Computed values

formula; symmetry; system; method; electronic heat capacity coefficient γ [mJ/(mol K²)]
intermetallic Nb4Ru2CoCu; Amm2, No. 38; -; PBEsol+DMFT; 18.296
iron cobalt zinc silicide (FeCoZnSi); P4/mmm, No. 123; 1 + 1 superlattice; PBEsol+DMFT; 8.440
chromium titanium molybdenum nitride (CrTi2MoN4); P3m1, No. 156; (11-20) surface plane, 5.6 Å film; PBEsol+DMFT; 24.968
Nb2SiC; P63/mmc, No. 194; -; PBEsol+DMFT; 3.252